[r2SCAN+rVV10] Tl2BaPuCl8 (P2/m, #10): net moment = 0.3 μB per atom
[r²SCAN] Y4Ni10Ga21 (C2/m, #12): nearest neighbours (Ni–Ga) = 2.34 Å, nearest neighbours (Y–Ga) = 2.86 Å
[r2SCAN+rVV10 shifted to the HSE06 gap] RbDyMgTe3 (Cmcm): refractive index at long wavelengths = 2.44, electronic permittivity = 5.95, refractive index at 589 nm = 2.69, birefringence at long wavelengths = 0.137, birefringence at 589 nm = 0.267, onset of direct absorption at 1 per μm = 2.49 eV
[HSE06] YBa2Ag3O6 (P4/mmm, #123), 12 GPa: density of states within about 0.4 eV of the Fermi level = 0.076 states/eV per atom
[HSE06] beta-gallium(III) oxide (C2/m, #12), N(O)-Zn(Ga) complex: transition level above valence band (+3/+2) = 1.28 eV, transition level below conduction band (+3/+2) = 2.90 eV, transition level above valence band (0/-1) = 2.19 eV, transition level below conduction band (0/-1) = 2.00 eV, transition level above valence band (-1/-2) = 3.14 eV, transition level below conduction band (-1/-2) = 1.05 eV
[r²SCAN] ErBi2O4Cl (P4/mmm, #123) (remark: 4f levels left out): calculated band gap = 1.9 eV
[r2SCAN+D3(BJ)] YHBrI (P63mc, #186), 3 GPa: lowest optical phonon at the zone centre (negative if imaginary) = 28.16 cm⁻¹
[r2SCAN+rVV10] TiSnS2 (P3m1): unscreened plasma energy of free electrons = 5.07 eV, least unscreened plasma energy over polarisations = 3.22 eV, lowest plasmon = 7.83 eV, plasmonic quality −ε1/ε2 at 633 nm = 0.25, sunlight absorbed by an opaque piece = 46 %
[r²SCAN] TiAuZn (P-6m2, #187): mean Bader basin volume (Ti) = 11.3 Å³, mean Bader basin volume (Au) = 22.5 Å³, mean Bader basin volume (Zn) = 14.6 Å³
[r2SCAN with HSE06 band edges] β-magnesium pyrophosphate, N(O), Wyckoff position 2c at (0, 0, 0.5), growth conditions giving the defect its lowest formation energy (remark: further charges may be stable): formation energy with Fermi level at valence band top (charge 0) = 2.01 eV, formation energy with Fermi level at valence band top (charge -1) = 4.54 eV
[r2SCAN+rVV10] BiSe2 (bismuth diselenide) (C2/m, #12): mean Bader basin volume (Bi) = 24.4 Å³, mean Bader basin volume (Se) = 29.7 Å³
[r²SCAN] Ta2VMoGa2 (P-4m2, #115), in the Hf2VMoGa2 lattice: calculated band gap = 0.0 eV
[r²SCAN] Cs2SI4Br2 (I4/mmm, #139) (remark: doubtful): mean electronic relative permittivity = 5.535, long-wavelength refractive index (mean over directions) = 2.353
[r2SCAN+rVV10] C6H15ClN4O2 (P1, #1): nearest neighbours (H–N) = 1.01 Å, nearest neighbours (C–H) = 1.09 Å, nearest neighbours (C–O) = 1.25 Å, nearest neighbours (C–N) = 1.32 Å, nearest neighbours (H–Cl) = 2.09 Å
[r2SCAN+U] LiGaUCl6 (P-31c): nearest neighbours (Li–Cl) = 2.60 Å, nearest neighbours (U–Cl) = 2.64 Å, nearest neighbours (Ga–Cl) = 3.01 Å
[r2SCAN+rVV10] CaY4Bi5 (Immm), (011) surface, ending in Bi over Y, Bi, Y, Bi, Y, Bi and Y and, on the other side, ending in Ca over Bi: mean surface energy = 0.89 J/m², mean tensile surface stress averaged over directions = 0.4 N/m
[r²SCAN] PdPtTeO6 (P-31c, #163): highest phonon frequency = 664 cm-1, highest longitudinal phonon frequency at gamma = 650 cm-1, mean phonon frequency = 385 cm-1, Debye temperature of the mean phonon frequency = 739 K, widest phonon gap = 136 cm-1, zero point energy = 71.6 meV/atom
[r²SCAN] Ni3PdSi4 (P21/m, #11), dilute B(Si): heat of solution at saturation = 1.24 eV, change of volume = -6.9 Å³ per solute atom
[r²SCAN] tin/α-Ga2O3(0001): interface energy = 0.90 J/m²
[r²SCAN] Zr3Mn8Al (P3m1, #156) (remark: metallic, and in good metals electrons carry most of the heat): bulk over shear modulus = 1.16, longitudinal sound speed = 5.07 km/s, transverse sound speed = 3.21 km/s, mean sound speed = 3.53 km/s, Debye temperature = 419 K, minimum lattice thermal conductivity = 1.0 W/(m K)
[r²SCAN] MnPtZn4 (Cmmm, #65): energy of formation = -0.3 eV per atom
[PBEsol] HfS2 (hafnium disulfide) (Pnma, #62): calculated band gap = 0.2 eV [measured: HfS2 (P-3m1): band gap 1.96 eV (n-type)]
[r²SCAN] HfTaB2C (R-3m, #166): bulk modulus = 290 GPa
[r²SCAN] YAuOSe (P4/nmm, #129) (remark: has imaginary modes): most imaginary phonon frequency = -78 cm-1, highest phonon frequency = 582 cm-1, highest longitudinal phonon frequency at gamma = 560 cm-1